First-principles data

Q: What does r2SCAN give for CaFeZr2N4 (space group Cmcm)?
A: The heat of formation is -1.39 eV atom⁻¹.

Q: What does r2SCAN+rVV10 give for LiTi3Se6 (space group P-3m1)?
A: The heat of formation is -1.35 eV atom⁻¹.

Task: estimate the r2SCAN+rVV10 result for SnCl4·8H2O (space group C2/c).
Answer: heat of formation -1.12 eV atom⁻¹

Task: estimate the r2SCAN result for LaAl2Si2 (space group P-3m1).
Answer: heat of formation -0.46 eV atom⁻¹

Q: What does r2SCAN give for BaSi4O9 (space group P321)?
A: The heat of formation is -3.08 eV atom⁻¹.

Q: What does AM05 give for Pd6Au2Zn3Cd (space group I4mm) (remark: doubtful: it includes the strain energy of another functional's geometry)?
A: The heat of formation is -0.40 eV atom⁻¹.

Task: estimate the PBEsol result for FeCu2In4 (space group I4/mmm) (remark: not the ground state).
Answer: heat of formation 0.11 eV atom⁻¹

Q: What does r2SCAN+U give for Li2VF5 (space group C2/c)?
A: The heat of formation is -3.20 eV atom⁻¹.

As measured, As2Se3 (phase not stated) has a formation enthalpy of -102.6 kJ/mol.
Task: estimate the r2SCAN+rVV10 result for As2Se3 (arsenic triselenide) (space group C2/m).
Answer: heat of formation -0.12 eV atom⁻¹

Q: What does r2SCAN+rVV10 give for Rb3OI (space group P63/mmc)?
A: The heat of formation is -1.39 eV atom⁻¹.

Q: What does r2SCAN+U+rVV10 give for Co2Sb2O5 (space group P-1)?
A: The heat of formation is -1.36 eV atom⁻¹.

In the lab, Li2MoO4 (R-3) shows a formation enthalpy of -363.36 kcal/mol (298 K).
Q: What does AM05 give for Li2MoO4 (space group Fd-3m) (remark: doubtful: it includes the strain energy of another functional's geometry)?
A: The heat of formation is -2.18 eV atom⁻¹.

As measured, RbCN (Fm-3m) has a formation enthalpy of -117 kJ/mol (298.15 K).
Q: What does r2SCAN give for RbCN (space group R3m)?
A: The heat of formation is -0.41 eV atom⁻¹.

Task: estimate the SevenNet-l3i5 (machine-learned potential) result for SrPtCu4 (space group P-6m2).
Answer: heat of formation -0.25 eV atom⁻¹

Task: estimate the r2SCAN+rVV10 result for UH2Br2 (space group C2/m).
Answer: heat of formation -1.05 eV atom⁻¹

Task: estimate the r2SCAN+rVV10 result for K2HgReCl8 (space group P2/m).
Answer: heat of formation -1.36 eV atom⁻¹

Task: estimate the r2SCAN result for Mg3Sc2N4 (space group P63/mmc).
Answer: heat of formation -1.39 eV atom⁻¹

Task: estimate the r2SCAN+rVV10 result for Pb3TeSe2 (space group C2/c).
Answer: heat of formation -0.59 eV atom⁻¹

Task: estimate the r2SCAN result for YPdPtAl (space group P-6m2).
Answer: heat of formation -1.13 eV atom⁻¹

Q: What does r2SCAN+rVV10 give for NpSb2O6 (space group C2/m)?
A: The heat of formation is -2.16 eV atom⁻¹.

Task: estimate the r2SCAN result for LaPtAuIn (space group F-43m).
Answer: heat of formation -0.80 eV atom⁻¹

Q: What does r2SCAN give for TmCo2Si2 (space group I4/mmm)?
A: The heat of formation is -0.78 eV atom⁻¹.

Q: What does LDA give for KCa2Cd2As3 (space group R-3m)?
A: The heat of formation is -0.73 eV atom⁻¹.

Q: What does r2SCAN+rVV10 give for La2AlSe (space group Cmcm)?
A: The heat of formation is -1.32 eV atom⁻¹.

Q: What does PBEsol give for La2DyAg (space group I4/mmm)?
A: The heat of formation is -0.12 eV atom⁻¹.

Task: estimate the r2SCAN+rVV10 result for NaAcTe2 (space group R-3m).
Answer: heat of formation -1.65 eV atom⁻¹

Q: What does SevenNet-l3i5 (machine-learned potential) give for Fe3RuPt8 (space group C2/m) (remark: not the ground state; doubtful: it relaxed to a cell whose proportions differ from the given one's by over 8%)?
A: The heat of formation is -0.06 eV atom⁻¹.

Task: estimate the r2SCAN result for Fe3Pd8 (space group C2/m).
Answer: heat of formation -0.15 eV atom⁻¹

Q: What does r2SCAN give for Ag5As (space group Amm2)?
A: The heat of formation is 0.09 eV atom⁻¹.

Task: estimate the HSEsol result for Cd16Zn7BeSe16S8 (space group Pm).
Answer: heat of formation -0.79 eV atom⁻¹

Task: estimate the r2SCAN+rVV10 result for SiH4Te (space group Amm2).
Answer: heat of formation 0.00 eV atom⁻¹

Task: estimate the r2SCAN+rVV10 result for KP2Po (space group P21/m).
Answer: heat of formation -0.47 eV atom⁻¹